Calculated properties

r2SCAN meta-GGA gives the lithium chromium vanadium oxide LiCrVO4 (Imma) a total magnetic moment per formula unit of 0.00 μB.
TM gives the Ni-Rh-Pd-Ga compound NiRhPdGa (F-43m) a magnetic moment per formula unit of 0.96 μB.
r2SCAN meta-GGA gives Mn2CuGe (P4/mmm) a M_tot of 0.00 μB per formula unit.
vdW-DF2 gives PtNi3 (R-3m) a total magnetic moment of 2.25 μB/formula unit.
r2SCAN meta-GGA gives the scandium nickel silicide Sc5NiSi4 (Cmcm) a net magnetic moment of 0.64 μB per formula unit.
r2SCAN meta-GGA predicts that the lithium gold oxide LiAuO (I4/mmm) has a magnetic moment per formula unit of 0.00 μB.
HSE06 hybrid DFT predicts that Bi3MnFeSb3O14 (R-3m) (remark: not the ground state) has a net magnetic moment of 9.00 μB/formula unit.
vdW-DF2 gives the Rh-Pt-Ni compound RhPtNi2 (P4mm) (remark: another spin order may be lower) a total magnetic moment of 1.41 μB per formula unit.
r2SCAN meta-GGA gives α-O4Sr2V a total spin moment per formula unit of 1.00 μB.
r2SCAN+rVV10 gives Cu2HgSnTeSe3 (Cm) a magnetic moment of 0.00 μB/formula unit.
revPBE+D3 predicts that CuAl2-type BFe2 has a total magnetic moment per formula unit of 3.5 μB.
r2SCAN meta-GGA predicts that the Ba-Be-Pb compound BaBePb3 (Pm-3m) has a total magnetic moment per formula unit of 0.00 μB.